DFT results

α-Al$_2$O$_3$ (R-3c, No. 167), Cl–Cl defect pair (Cl$_{\mathrm{O}}$–Cl$_{\mathrm{O}}$) by DFT-HSE06 (remark: shallow levels aren't counted) => highest thermodynamically stable charge state 2 e, lowest stable charge state 0 e